Calculated properties

compound  symmetry  theory  result  experiment
In4Nb7Mo5O24  Amm2  r2SCAN meta-GGA  shear modulus 38 GPa; Young's modulus 99 GPa  -
Ge2Te3  C2  r2SCAN+rVV10  shear modulus 9 GPa; Young's modulus 23 GPa  -
Np2Pt2Bi  P4/mbm  r2SCAN meta-GGA  shear modulus 33 GPa; Young's modulus 90 GPa  -
MnGa2MoO6  C2/c, No. 15  r2SCAN+U  shear modulus 59.0 GPa; Young's modulus 159 GPa; Poisson ratio 0.34; density 5.47 g/cm³; hydrostatic bulk modulus 169 GPa; universal anisotropy index 0.29  -
protactinium diantimonide  P4/nmm, No. 129  r2SCAN+rVV10  shear modulus 46.1 GPa; Young's modulus 117 GPa; Poisson ratio 0.27; density 9.72 g/cm³; hydrostatic bulk modulus 83.1 GPa; universal anisotropy index 0.49  -
In4SnSe8  R3m  r2SCAN+rVV10  shear modulus 16 GPa; Young's modulus 44 GPa  -
La2Pt4Ga3  Cmce  r2SCAN meta-GGA  shear modulus 30 GPa; Young's modulus 83 GPa  -
BaMg2AgAu  I4mm  r2SCAN meta-GGA  shear modulus 16.7 GPa; Young's modulus 44.5 GPa; Poisson ratio 0.33; density 6.30 g/cm³; hydrostatic bulk modulus 43.6 GPa; universal anisotropy index 0.25  -
Y3Mg3PdCuAl  P-6, No. 174  r2SCAN meta-GGA  shear modulus 26.7 GPa; Young's modulus 70.4 GPa; Poisson ratio 0.32; density 4.44 g/cm³; hydrostatic bulk modulus 64.7 GPa; universal anisotropy index 1.5  -
Y5SbTe4  I4/mmm, No. 139  r2SCAN meta-GGA  shear modulus 27 GPa; Young's modulus 71 GPa  -
muriate of potash  P63/mmc, No. 194  r2SCAN meta-GGA  shear modulus 10 GPa; Young's modulus 25 GPa  KCl (Fm-3m): Young's modulus = 24.1 GPa; KCl (sylvite, Fm-3m): shear modulus = 9.4 GPa (isotropic polycrystal average)
Nb2V3Rh  P63/mmc, No. 194  r2SCAN meta-GGA  shear modulus 82.1 GPa; Young's modulus 219 GPa; Poisson ratio 0.33; density 8.08 g/cm³; hydrostatic bulk modulus 215 GPa; universal anisotropy index 0.01  -
ZrFeCoP2  I-4m2  r2SCAN meta-GGA  shear modulus 103 GPa; Young's modulus 263 GPa; Poisson ratio 0.27; density 6.95 g/cm³; hydrostatic bulk modulus 192 GPa; universal anisotropy index 0.13  -
C8H10CdK2N2  C2/c, No. 15  r2SCAN+rVV10  shear modulus 5.4 GPa; Young's modulus 13.8 GPa; Poisson ratio 0.29; density 1.74 g/cm³; hydrostatic bulk modulus 10.6 GPa; universal anisotropy index 0.61  -
BaS3O9  P21, No. 4  r2SCAN meta-GGA  shear modulus 12.1 GPa; Young's modulus 31.6 GPa; Poisson ratio 0.31; density 3.05 g/cm³; hydrostatic bulk modulus 27.0 GPa; universal anisotropy index 0.80  -
Ge3NbN5  P-3m1, No. 164  r2SCAN meta-GGA  shear modulus 56 GPa; Young's modulus 139 GPa  -
Sc6RuSb2  P-62m, No. 189  r2SCAN meta-GGA  shear modulus 42 GPa; Young's modulus 108 GPa  -
Ca2TiO4  Pnma, No. 62  r2SCAN meta-GGA  shear modulus 45.1 GPa; Young's modulus 116 GPa; Poisson ratio 0.29; density 3.08 g/cm³; hydrostatic bulk modulus 88.4 GPa; universal anisotropy index 0.21  -
YSc2ON2  P3m1, No. 156  r2SCAN meta-GGA  shear modulus 132 GPa; Young's modulus 321 GPa  -
Sc4As3  I-43d, No. 220  r2SCAN meta-GGA  shear modulus 48.2 GPa; Young's modulus 123 GPa; Poisson ratio 0.28; density 4.91 g/cm³; hydrostatic bulk modulus 91.3 GPa; universal anisotropy index 0.17  -
lithium aluminum ditelluride  I-42d, No. 122  r2SCAN meta-GGA  shear modulus 15 GPa; Young's modulus 38 GPa  -
BeB6C  C2/m, No. 12  r2SCAN meta-GGA  shear modulus 174 GPa; Young's modulus 420 GPa  -
V6RhGa  Pm-3, No. 200  r2SCAN meta-GGA  shear modulus 95.0 GPa; Young's modulus 247 GPa; Poisson ratio 0.30; density 7.43 g/cm³; hydrostatic bulk modulus 209 GPa; universal anisotropy index 0.17  -
MgPd6As4  P-6m2, No. 187  r2SCAN meta-GGA  shear modulus 15.2 GPa; Young's modulus 43.9 GPa; Poisson ratio 0.45; density 8.78 g/cm³; hydrostatic bulk modulus 135 GPa; universal anisotropy index 2.3  -